| crystal | space group | system | method | QP gap E_g from r2SCAN-based G0W0 [eV] | minimum spin-conserving direct band gap (r2SCAN+G0W0) [eV] | spin splitting of the conduction band edge (r2SCAN+G0W0) [eV] | quasiparticle spin splitting of the VB edge in r²SCAN-based G_0W_0 [eV] |
|---|---|---|---|---|---|---|---|
| tetragonal Fe2Te4Zn | I-4 | start: r²SCAN | G0W0@r2SCAN | 0.93 | 1.22 | 0.00 | 0.00 |
| monoclinic AgCr3O8 | C2/m | start: r²SCAN | G0W0@r2SCAN | 2.17 | 2.19 | 0.00 | 0.00 |